At the r2SCAN level, MgMnRu2 [P4/mmm] shows an intensity reflection coefficient at 450 nm of 60 %, an intensity reflection coefficient at 550 nm of 63 %, an intensity reflection coefficient at 633 nm of 62 % and an intensity reflection coefficient at 650 nm of 60 %.

At the r2SCAN level, ScZrPdPt [F-43m] shows an intensity reflection coefficient at 450 nm of 21 %, an intensity reflection coefficient at 550 nm of 48 %, an intensity reflection coefficient at 633 nm of 64 % and an intensity reflection coefficient at 650 nm of 64 %.

According to r2SCAN, TaAl5 [P6322] has an intensity reflection coefficient at 450 nm of 58 %, an intensity reflection coefficient at 550 nm of 56 %, an intensity reflection coefficient at 633 nm of 56 % and an intensity reflection coefficient at 650 nm of 57 %.

At the r2SCAN+rVV10 level, Ac4Bi2N2S [C2/m] shows an intensity reflection coefficient at 450 nm of 36 %, an intensity reflection coefficient at 550 nm of 32 %, an intensity reflection coefficient at 633 nm of 31 % and an intensity reflection coefficient at 650 nm of 30 %.

At the r2SCAN level, MgCu4Sb [F-43m] shows an intensity reflection coefficient at 450 nm of 63 %, an intensity reflection coefficient at 550 nm of 60 %, an intensity reflection coefficient at 633 nm of 68 % and an intensity reflection coefficient at 650 nm of 69 %.

At the r2SCAN level, Hf2Ir5GaB2 [P4/mbm] shows an intensity reflection coefficient at 450 nm of 45 %, an intensity reflection coefficient at 550 nm of 46 %, an intensity reflection coefficient at 633 nm of 49 % and an intensity reflection coefficient at 650 nm of 51 %.

According to r2SCAN, NiSbP [P2_1/c] has an intensity reflection coefficient at 450 nm of 59 %, an intensity reflection coefficient at 550 nm of 60 %, an intensity reflection coefficient at 633 nm of 59 % and an intensity reflection coefficient at 650 nm of 58 %.

At the r2SCAN level, Y2Fe3Al [P6_3/mmc] shows an intensity reflection coefficient at 450 nm of 52 %, an intensity reflection coefficient at 550 nm of 54 %, an intensity reflection coefficient at 633 nm of 53 % and an intensity reflection coefficient at 650 nm of 54 %.

According to r2SCAN, Y2IrB10 [Pbam] has an intensity reflection coefficient at 450 nm of 34 %, an intensity reflection coefficient at 550 nm of 36 %, an intensity reflection coefficient at 633 nm of 35 % and an intensity reflection coefficient at 650 nm of 35 %.

At the r2SCAN level, CaPt3Al6 [P2_1/m] shows an intensity reflection coefficient at 450 nm of 42 %, an intensity reflection coefficient at 550 nm of 49 %, an intensity reflection coefficient at 633 nm of 55 % and an intensity reflection coefficient at 650 nm of 55 %.

According to r2SCAN+rVV10, TbZrSb [I4/mmm] has an intensity reflection coefficient at 450 nm of 43 %, an intensity reflection coefficient at 550 nm of 42 %, an intensity reflection coefficient at 633 nm of 45 % and an intensity reflection coefficient at 650 nm of 45 %.

At the r2SCAN level, Y3Ni2B2N3 [I4/mmm] shows an intensity reflection coefficient at 450 nm of 28 %, an intensity reflection coefficient at 550 nm of 30 %, an intensity reflection coefficient at 633 nm of 30 % and an intensity reflection coefficient at 650 nm of 31 %.

At the r2SCAN level, Fe3Co3Ga2 [Pmmm] shows an intensity reflection coefficient at 450 nm of 51 %, an intensity reflection coefficient at 550 nm of 55 %, an intensity reflection coefficient at 633 nm of 57 % and an intensity reflection coefficient at 650 nm of 57 %.

According to r2SCAN, Y2MgCu9 [R-3m] has an intensity reflection coefficient at 450 nm of 55 %, an intensity reflection coefficient at 550 nm of 62 %, an intensity reflection coefficient at 633 nm of 66 % and an intensity reflection coefficient at 650 nm of 66 %.

According to r2SCAN+rVV10, MnVS4 [P2/m] has an intensity reflection coefficient at 450 nm of 37 %, an intensity reflection coefficient at 550 nm of 37 %, an intensity reflection coefficient at 633 nm of 37 % and an intensity reflection coefficient at 650 nm of 36 %.

According to r2SCAN, PtGaGe [F-43m] has an intensity reflection coefficient at 450 nm of 51 %, an intensity reflection coefficient at 550 nm of 52 %, an intensity reflection coefficient at 633 nm of 59 % and an intensity reflection coefficient at 650 nm of 60 %.